First-principles data

* MnFePd6 [P4/mmm]: r²SCAN Mn magnetic moment 4.14 μ_B, Fe magnetic moment 3.54 μ_B
* ScZrN [P3m1]: r²SCAN Sc magnetic moment 0.11 μ_B, Zr magnetic moment -0.03 μ_B
* Tl3NiCl6 [P21/c]: r2SCAN+U+rVV10 Ni magnetic moment 1.57 μ_B
* Li2NpMo2O10 [P-1]: r²SCAN Np magnetic moment 0.80 μ_B
* V(PO4)F (vanadium fluorophosphate) [P-1]: r2SCAN+U F magnetic moment -0.04 μ_B
* MnNi8 [I4/mmm]: r²SCAN Mn magnetic moment 3.50 μ_B
* Fe2IrGa [P4/mmm]: r²SCAN Fe magnetic moment 2.98 μ_B, Ir magnetic moment 0.41 μ_B, Ga magnetic moment -0.09 μ_B
* ScHfZnAl [P4mm]: r²SCAN Sc magnetic moment 0.11 μ_B
* Zr6CoIn2 [P-62m]: r²SCAN Co magnetic moment 0.10 μ_B
* Ti2WO6 [P-31m]: r²SCAN Ti magnetic moment 0.37 μ_B, W magnetic moment 0.54 μ_B
* pyrochlore ytterbium pyrogermanate: r²SCAN Yb magnetic moment 0.91 μ_B
* Ca8GaSn2 [C2/m]: r²SCAN Ga magnetic moment -0.07 μ_B
* SrNiNpS3 [Cmcm]: r²SCAN Ni magnetic moment -0.41 μ_B, Np magnetic moment 3.18 μ_B
* Co5RhPt6 [Immm]: r²SCAN Rh magnetic moment 0.90 μ_B
* Ba3IrPt [R-3m]: r2SCAN+rVV10 Ir magnetic moment 0.49 μ_B
* NaLi2PuBr6 [R3]: r2SCAN+rVV10 Pu magnetic moment 4.80 μ_B